DFT results

With r²SCAN, we obtain for hexagonal Zn2Sr [P6/mmm, No. 191] a unit cell volume (Z = 1) of 75.15 Å³. Calculations on monoclinic Fe4Mn3BaO12 [C2/m, No. 12] with PBE+U yield a unit cell volume (Z = 2) of 438.8 Å³.